Computed values

Cs₂PdC₂ (space group P3̄m1) / GGA-PBE / calculated smallest direct gap 1.719 eV
Ge3SSeTe (space group P3m1), sheet, 1 layer / LDA / cleavage energy 1.08 J/m2
24R-SiC, biaxial ε_∥ = +3%, (0001) plane / GFN1-xTB (tight binding) / calculated smallest direct gap 2.792 eV; vs observed: unstrained SiC (3C, F-43m): smallest direct gap 6.0 eV (298 K)
marcasite FeS₂ (space group Pnnm), temperature: 600, doping: 21 / r²SCAN / conductivity mass with 10²¹ electrons per cm³ at 600 K 1.42 mₑ / complexity factor with 10²¹ electrons per cm³ at 600 K 10.6 / ratio of the best axis's peak power factor with electrons at 600 K to the worst axis's at that doping 1.5 / complexity factor with 10²¹ holes per cm³ at 600 K 4.6 / ratio of the best axis's peak power factor with holes at 600 K to the worst axis's at that doping 1.7